{"compound": "monoclinic Mn₂Fe₂PtNi₃", "space_group": "C2/m, monoclinic", "method": "PET-OMat-S (machine-learned potential)", "unit cell volume (Z = 2) [Å³]": 196.9}
{"compound": "cubic Li₃BaGaTe₄", "space_group": "P4̄3m, cubic", "method": "PET-OMAD-S (machine-learned potential)", "unit cell volume (9 atoms) [Å³]": 293.1, "volume per atom [Å³]": 32.57}
{"compound": "tetragonal Ca₁₂Al₁₄O₃₃", "space_group": "I4̄, tetragonal", "method": "RPBE", "unit cell volume (118 atoms) [Å³]": 1815, "volume per atom [Å³]": 15.38}
{"compound": "orthorhombic Rh₂CdGe₃", "space_group": "Fmm2, orthorhombic", "method": "LDA", "unit cell volume (24 atoms) [Å³]": 384.4, "volume per atom [Å³]": 16.02}
{"compound": "PmPuO4", "space_group": "R-3m", "method": "r2SCAN", "unit cell volume (hexagonal axes, Z = 3) [Å³]": 237.8, "volume per atom [Å³]": 13.21}
{"compound": "rhombohedral MgSnSe₂", "space_group": "R3̄m, rhombohedral", "method": "BEEF-vdW", "unit cell volume (hexagonal axes) [Å³]": 302.1, "number of atoms in the cell": 12}
{"compound": "tetragonal SrAg₆Si₂", "space_group": "P4/mmm, tetragonal", "method": "PBEsol", "unit cell volume (Z = 1) [Å³]": 164.7, "volume per atom [Å³]": 18.30}
{"compound": "cubic Zr₂Fe₂₁B₆", "space_group": "Fm3̄m, cubic", "method": "r2SCAN", "unit cell volume (116 atoms) [Å³]": 1269, "volume per atom [Å³]": 10.94}
{"compound": "Hf2Nb3Sn2C4", "space_group": "P-3m1", "method": "r2SCAN", "unit cell volume (11 atoms) [Å³]": 165.7}
{"compound": "rhombohedral Co₃Ni₄", "space_group": "R3, rhombohedral", "method": "PBEsol", "unit cell volume (hexagonal axes) [Å³]": 217.4, "number of atoms in the cell": 21}
{"compound": "orthorhombic Sr₄SeTe₂S", "space_group": "Cmmm, orthorhombic", "method": "PET-OMat-S (machine-learned potential)", "unit cell volume [Å³]": 544.3, "number of formula units Z": 2}
{"compound": "monoclinic W₂Ru₃Ni", "space_group": "Cm, monoclinic", "method": "r2SCAN", "unit cell volume (Z = 2) [Å³]": 167.4, "volume per atom [Å³]": 13.95}
{"compound": "cubic NbN", "space_group": "Fm3̄m, cubic", "method": "r2SCAN", "unit cell volume (Z = 4) [Å³]": 88.11}
{"compound": "tetragonal CrMoB", "space_group": "P4/nbm, tetragonal", "method": "PET-OMat-S (machine-learned potential)", "unit cell volume [Å³]": 261.1, "number of formula units Z": 8}
{"compound": "orthorhombic BaAuSn", "space_group": "Imm2, orthorhombic", "method": "r2SCAN+rVV10", "unit cell volume (Z = 4) [Å³]": 344.3}
{"compound": "KTlBa2Br6", "space_group": "R3", "method": "PET-OMAD-S (machine-learned potential)", "unit cell volume (hexagonal axes, 30 atoms) [Å³]": 1234}
{"compound": "tetragonal TaSiNi₁₂Ga₂", "space_group": "I4/mmm, tetragonal", "method": "r2SCAN", "unit cell volume [Å³]": 356.7, "number of formula units Z": 2}
{"compound": "rhombohedral RbK₂Cu₃P₂", "space_group": "R3̄m, rhombohedral", "method": "r2SCAN", "unit cell volume (hexagonal axes) [Å³]": 568.6, "number of atoms in the cell": 24}
{"compound": "CuMn3O8", "space_group": "R-3m", "method": "r2SCAN+U", "unit cell volume (hexagonal axes, 36 atoms) [Å³]": 395.3, "volume per atom [Å³]": 10.98}
{"compound": "cubic MgAgSn", "space_group": "F4̄3m, cubic", "method": "r2SCAN+rVV10", "unit cell volume [Å³]": 268.2, "number of atoms in the cell": 12}
{"compound": "PbTa2O6", "space_group": "Pnma", "method": "r2SCAN", "unit cell volume [Å³]": 483.1, "number of atoms in the cell": 36}
{"compound": "triclinic V₂W₂Cl₉", "space_group": "P1, triclinic", "method": "r2SCAN", "unit cell volume (26 atoms) [Å³]": 679.1}
{"compound": "tetragonal Pb₅Sb₂OTe", "space_group": "P4/mmm, tetragonal", "method": "SevenNet-0 (machine-learned potential)", "unit cell volume [Å³]": 278.8, "number of atoms in the cell": 9}
{"compound": "cubic Na", "space_group": "Im3̄m, cubic", "method": "PBE", "unit cell volume [Å³]": 74.03, "number of atoms in the cell": 2, "volume per atom [Å³]": 37.01}